chalcopyrite BeSiP2 (temperature: 300) was studied in r2SCAN, where its lattice thermal conductivity along c at 300 K by the Boltzmann equation in r2SCAN equals 131.61 W/(m K).